Cd$_4$ZnGa (P4/mmm) by DFT-PBEsol (remark: doubtful: two programs disagree under PBEsol) => volume of the conventional unit cell (Z = 1) 116.9 Å³
Ba2Ag2AsP (P-6m2) by B3LYP => cell volume V 171.6 Å³, number of atoms in the cell 6
Ag$_4$TeS$_7$ (P1) by PET-OMat-S (machine-learned potential) => unit cell volume (12 atoms) 288.9 Å³
TaCoCu (Cmcm) by DFT-PBEsol => volume of the unit cell (Z = 8) 305.3 Å³, volume per atom 12.72 Å³
PbHfS3 (Pnma) by PET-OMAD-S+D3(BJ) (machine-learned potential) => unit cell volume 427.2 Å³, number of formula units Z 4
In$_2$TeSe (P6$_3$mc) by vdW-DF2 => conventional cell volume 306.3 Å³, number of formula units Z 2
PbGeS$_3$ (P$\bar{3}$1m) by r²SCAN+rVV10 => unit-cell volume 241.6 Å³, number of atoms in the cell 10
CdZnSe$_2$ (P3m1) by PET-MAD-S 1.6 (machine-learned potential) => unit cell volume 102.8 Å³, number of formula units Z 1
cubic perovskite PbHfO$_3$ by DFT-PBEsol => volume of the conventional unit cell 69.22 Å³, number of formula units Z 1
Co$_2$ZrSi$_2$ (I4/mmm) by DFT-PBE => unit cell volume (10 atoms) 135.4 Å³
wurtzite InN (P63mc) by DFT (r2SCAN) => volume of the conventional unit cell 62.58 Å³, number of formula units Z 2
hexagonal YInO$_3$ (P6$_3$cm) by PBE0 => cell volume (30 atoms) 417.9 Å³
Nb$_2$Mo$_2$S$_3$Se$_5$ (P3m1) by PBE+D3(BJ) => unit cell volume 233.1 Å³, number of formula units Z 1, volume per atom 19.43 Å³
CdHgZn$_2$Te$_4$ (P$\bar{4}$2m) by SOGGA => unit-cell volume 245.0 Å³, number of formula units Z 1
V$_5$O$_8$(PO$_4$)$_3$ (P4/n) by DFT (r2SCAN) => volume of the unit cell (Z = 2) 653.0 Å³
MgZrSb$_2$ (P$\bar{3}$m1) by DFT (r2SCAN) => unit cell volume 102.5 Å³, number of formula units Z 1